According to r2SCAN, Mg2Pt5Si2Zn [P4/mbm, No. 127] has a N(EF) of 0.41 per eV per atom.
At the r2SCAN+rVV10 level, hexagonal AlN (11-20) covered by tetragonal Gd2BiO2 (101) (remark: this method failed a lab check: work of separation) shows an ideal work of separation of 1.80 J/m².
At the HISS level, V4ZnAlC2 [P-6m2] (+3% uniaxial strain along [1-100], other dimensions held) shows a DOS within ~0.2 eV of EF of 0.452 states/eV per atom, a strain energy per atom of 10.74 meV atom⁻¹ and an applied uniaxial stress (σ > 0 for tension) of 9.541 GPa.
At the HSE06 level, Mg on Zn's site next to interstitial F in InGaZnO4 [P2/m] (an ordered alloy) (remark: Mg_Zn–F_i can rearrange into a lower defect; F_i can rearrange into a lower defect) shows a binding energy of the complex (p-type limit, EF = Ev, energy released on pairing) of 0.28 eV, a binding energy of the complex (EF = Ev + Eg/2, energy released on pairing) of 0.32 eV, a binding energy of the complex (n-type limit, EF = Ec, energy released on pairing) of 0.32 eV and a binding energy of the complex (neutral pair from neutral constituents, energy released on pairing) of 0.31 eV.
According to r2SCAN+rVV10, UO2Br2·3H2O [P2_1/c, No. 14] has a nearest-neighbour bond length d(O–H) of 0.97 Å, a nearest-neighbour bond length d(U–O) of 1.76 Å and a nearest-neighbour bond length d(H–Br) of 2.26 Å.
At the r2SCAN+U level, KNpO3 [Pnma, No. 62] shows a width of the fully spin-polarized energy window below the VBM of 1.03 eV and an onset of opposite-spin states above the bottom of the conduction band of 0.63 eV.
According to r2SCAN, Li2O7P2Pd [Imma, No. 74] has a hole effective mass along the a axis of 0.44 m0.
At the r2SCAN level, AlCa2O6Ta [P2_1/c, No. 14] shows a Ca-projected ⟨ωph⟩ of 210 cm^-1, an Al-projected ⟨ωph⟩ of 407 cm^-1, a Ta-projected ⟨ωph⟩ of 190 cm^-1 and an O-projected ⟨ωph⟩ of 452 cm^-1.
At the r2SCAN level, SnTi2 [Pnma, No. 62] (remark: With all its spins parallel, the crystal lies 2.4 meV per spin above this order in r2SCAN, which is far less than in the model. So its spins don't follow the model, and none of these values can be relied on) shows a Curie-Weiss temperature θCW of 37 K.
At the r2SCAN with HSE06's shift level, a-(HfO2)0.711(Al2O3)0.205(TiO2)0.084 (remark: a learned potential made the glass) shows a theoretical Tauc band gap of 4.236 eV and an index of refraction at 633 nm of 2.000.
According to r2SCAN, Ni7Rh [Fm-3m, No. 225] has a plasma energy of 6.17 eV, a Fermi velocity vF (rms) of 3.74 ×10⁵ m/s, a product of electrical resistivity ρ and carrier mean free path λ of 5.87 ×10⁻¹⁶ Ω m² and a transport spin polarization of 18 %.
At the r2SCAN level, Cs3Rb2PuF9 [P-3m1] shows a VB1–VB2 splitting in the spin channel of the VBM of 0.25 eV and a magnitude of the VBM offset between spin channels of 1.03 eV.
According to PET-MAD-S 1.6 (machine-learned potential), Se2SnTa [P-6m2, No. 187] has a G_Hill of 22.67 GPa, a modulus of elasticity (Hill average) of 59.98 GPa, a C11 of 110.2 GPa, a C12 of 29.25 GPa, a C13 of 19.88 GPa and a C33 of 152.1 GPa.
At the r2SCAN with HSE06 band edges level, NbAu2 on AlN(0001) (remark: this method failed its lab check) shows an n-type Schottky barrier of 2.51 eV and a p-type Schottky barrier of 3.10 eV.
At the r2SCAN+rVV10 level, a-Al2O3–Y2O3 (82 mol% Al2O3, 18 mol% Y2O3) (remark: a learned potential made the glass) shows an average BEC of Al of 2.73 e, an average BEC of O of -1.93 e and an average BEC of Y of 3.62 e.
At the CCSD(T) embedded in RPA+ level, diffusion of interstitial Ga in 3C-CSi (q=+3) (remark: The region's orbitals weren't clearly set apart from the rest in both structures, so the two regions may not be alike; this method missed its lab check) shows an energy barrier for migration in three dimensions of 2.71 eV.
According to r2SCAN, ThPS [P4/nmm] has a Th 6d PDOS at EF (states/eV/Th atom) of 0.28, a Th 5f PDOS at EF (states/eV/Th atom) of 0.30, a P 3p PDOS at EF (states/eV/P atom) of 0.25 and a S 3p PDOS at EF (states/eV/S atom) of 0.032.
According to PBEsol, wurtzite TeZn has a lowest optical-branch frequency at the BZ center (negative for an imaginary mode) of 44.16 cm^-1.
At the r2SCAN level, AlFe5Mn2 [I4/mmm, No. 139] shows a magnetic moment per atom of 1.55 μ_B/atom.
According to DD-RSH-CAM, a La_Ca center in CaSiSr [Pnma, No. 62] (remark: further charges may be stable) has a trap level Et − Ev (1+/0) of 0.81 eV and a donor ionization energy (1+/0) of 0.00 eV.
According to HSE06 with spin–orbit coupling, valence-band holes in Cu2O2SSeY2 [P4mm, No. 99] has a S (600 K, doping 1e+18 cm⁻³) of 680 μV/K, a S (600 K, doping 1e+19 cm⁻³) of 483 μV/K, a S (600 K, doping 1e+20 cm⁻³) of 291 μV/K and a S (600 K, doping 1e+21 cm⁻³) of 124 μV/K.
At the r2SCAN level, GeLaMg2Si [I4mm, No. 107] shows a 400–700 nm absorption cross section per volume of a sphere in water in the small-particle limit of 15 μm²/μm³ and a 700–1350 nm absorption cross section per volume of a sphere in water in the small-particle limit of 5.5 μm²/μm³.
At the PBEsol level, LaPtSn [P-6m2] (-3.6% biaxial strain in the (11-20) plane) shows a lowest optical-branch frequency at the BZ center (negative for an imaginary mode) of 85.77 cm^-1.
At the r2SCAN+U level, Li3MnO6Sb [C2, No. 5] shows a Sb NQCC (absolute value) of 69.1 MHz and a position of the highest-frequency peak in the antimony NQR spectrum of 20.7 MHz.